Computed values

Compound & Space group & Case & Functional & Remark & Result & measured \\
\hline
tetragonal Na2HgO2 & I4/mmm & - & mBJ & doubtful & directionally averaged hole effective mass (harmonic mean) 2.977 m_0 & - \\
calcite calcium carbonate & R-3c & under 10 GPa & r2SCAN+rVV10 & - & directionally averaged hole effective mass (harmonic mean) 2.403 m_0 & - \\
tetragonal ordered Mg0.5Hg0.5S & P-4m2 & ε_[001] = -3%, uniaxial & RPBE+SOC & - & directionally averaged hole effective mass (harmonic mean) 0.409 m_0 & - \\
rhombohedral ordered AlP0.5Sb0.5 & R3m & - & DFT-PBEsol & - & directionally averaged hole effective mass (harmonic mean) 0.224 m_0; Voigt–Reuss–Hill shear modulus 35.23 GPa; isotropic Young's modulus in the Voigt–Reuss–Hill (VRH) scheme 89.62 GPa; C11 117.4 GPa; C12 40.51 GPa & - \\
tetragonal ordered Sc0.5Al0.5N & P4/mmm & ε_[110] = -1.5%, uniaxial & DFT-PBE & - & directionally averaged hole effective mass (harmonic mean) 0.284 m_0; E_strain 2.543 meV atom⁻¹; stress along the uniaxial loading direction (positive for tension) -5.319 GPa & - \\
cubic Na4Br3F & Pm-3m & - & DFT-PBE & doubtful & directionally averaged hole effective mass (harmonic mean) 1.880 m_0 & - \\
rhombohedral Pb3CdSSe3 & R3m & - & DFT-PBE & - & directionally averaged hole effective mass (harmonic mean) 0.222 m_0; Voigt–Reuss–Hill shear modulus 21.79 GPa; isotropic Young's modulus in the Voigt–Reuss–Hill (VRH) scheme 57.31 GPa; C11 78.26 GPa; C12 39.36 GPa & - \\
zinc(II) selenide & - & +1.5% (001) biaxial strain & mBJ & - & directionally averaged hole effective mass (harmonic mean) 0.400 m_0 & unstrained ZnSe (zincblende, F-43m): hole mass = 0.6 m_e \\
tetragonal BeZnS2 & P-4m2 & - & PW91 & - & directionally averaged hole effective mass (harmonic mean) 0.446 m_0 & - \\
w-boron arsenide & - & - & DFT (LDA) & - & directionally averaged hole effective mass (harmonic mean) 0.304 m_0 & - \\
orthorhombic aluminium tantalate & Cmc21 & ε_biax = +1.5% in the (001) plane, all other strains zero & DFT-r2SCAN & doubtful & directionally averaged hole effective mass (harmonic mean) 1.298 m_0 & - \\
cadmium telluride & - & - & r2SCAN+D4 & - & directionally averaged hole effective mass (harmonic mean) 0.208 m_0 & hole mass = 0.63 m_e \\